Calculated properties

- Cd₅Mg₃NSb (P4mm), wavelength: 800, thickness: 10: r²SCAN, for the best-conducting or the mean polarisation lowest plasmon energy for the most conductive or the average polarisation 11.59 eV
- covellite CuS (P63/mmc): r²SCAN, for the best-conducting or the mean polarisation lowest plasmon energy for the most conductive or the average polarisation 1.76 eV
- YCo2Ga3 (Cmcm), wavelength: 633, thickness: 10: r²SCAN, for the best-conducting or the mean polarisation (remark: above a zero of ε1 at 0.30 eV that is too damped to count) lowest plasmon energy for the most conductive or the average polarisation 14.83 eV
- Ti3MoGa2 (Cmmm): r²SCAN, for the best-conducting or the mean polarisation (remark: above a zero of ε1 at 0.27 eV that is too damped to count) lowest plasmon energy for the most conductive or the average polarisation 18.10 eV
- Zn3In20SnO32 (P-43m): r²SCAN+rVV10, for the best-conducting or the mean polarisation lowest plasmon energy for the most conductive or the average polarisation 1.42 eV
- SnTaTi₂ (Cmcm): r²SCAN, for the best-conducting or the mean polarisation (remark: above a zero of ε1 at 0.98 eV that is too damped to count) lowest plasmon energy for the most conductive or the average polarisation 18.35 eV
- La4Al3 (P6/mmm): r²SCAN, for the best-conducting or the mean polarisation (remark: above a zero of ε1 at 1.07 eV that is too damped to count) lowest plasmon energy for the most conductive or the average polarisation 11.65 eV
- Al₃Ir (P6₃/mmc), wavelength: 633, thickness: 10: r²SCAN, for the best-conducting or the mean polarisation (remark: above a zero of ε1 at 0.76 eV that is too damped to count) lowest plasmon energy for the most conductive or the average polarisation 19.68 eV
- CaP₄Th₃ (Pm3̄m): r²SCAN, for the best-conducting or the mean polarisation lowest plasmon energy for the most conductive or the average polarisation 1.36 eV